First-principles data

[DFT-r2SCAN] AuFe3Pd4 (space group Pmma): energy above hull = 48 meV/atom, cohesive energy = 4.32 eV/atom, states at Fermi level = 0.53 per eV per atom, unenhanced Sommerfeld coefficient = 10.00 mJ/(mol K²), density = 11.38 g/cm³, formation energy with spin-orbit coupling = -0.098 eV/atom
[r²SCAN+rVV10] AuNb2Se4 (space group P3m1): energy above hull = 116 meV/atom, cohesive energy = 4.77 eV/atom, states at Fermi level = 0.48 per eV per atom, unenhanced Sommerfeld coefficient = 7.98 mJ/(mol K²), density = 7.81 g/cm³, formation energy with spin-orbit coupling = -0.740 eV/atom
[DFT-r2SCAN] Ru5Si2ZnZr2 (space group P4/mbm): energy above hull = 25 meV/atom, cohesive energy = 6.01 eV/atom, states at Fermi level = 0.48 per eV per atom, unenhanced Sommerfeld coefficient = 11.4 mJ/(mol K²), density = 8.97 g/cm³
[DFT-r2SCAN] Ag7Ga2MgSn2 (space group Cmmm): energy above hull = 82 meV/atom, cohesive energy = 2.80 eV/atom, states at Fermi level = 0.33 per eV per atom, unenhanced Sommerfeld coefficient = 9.4 mJ/(mol K²), density = 8.41 g/cm³, formation energy with spin-orbit coupling = 0.034 eV/atom
[DFT-r2SCAN] Al2LaZn2 (space group I4/mmm): energy above hull = 53 meV/atom, cohesive energy = 3.26 eV/atom, states at Fermi level = 0.29 per eV per atom, unenhanced Sommerfeld coefficient = 3.40 mJ/(mol K²), density = 5.34 g/cm³
[DFT-r2SCAN] Ga2LaRhRu (space group I-4m2): energy above hull = 0.0 meV/atom, cohesive energy = 4.99 eV/atom, states at Fermi level = 0.33 per eV per atom, unenhanced Sommerfeld coefficient = 3.90 mJ/(mol K²), density = 8.52 g/cm³
[DFT-r2SCAN] Al2Au2CaMg2 (space group R-3m): energy above hull = 27 meV/atom, cohesive energy = 3.34 eV/atom, states at Fermi level = 0.37 per eV per atom, unenhanced Sommerfeld coefficient = 6.09 mJ/(mol K²), density = 6.16 g/cm³, formation energy with spin-orbit coupling = -0.579 eV/atom
[DFT-r2SCAN] SbTi3 (space group Pm-3m): energy above hull = 43 meV/atom, cohesive energy = 4.55 eV/atom, states at Fermi level = 1.06 per eV per atom, unenhanced Sommerfeld coefficient = 9.96 mJ/(mol K²), density = 6.15 g/cm³, formation energy with spin-orbit coupling = -0.399 eV/atom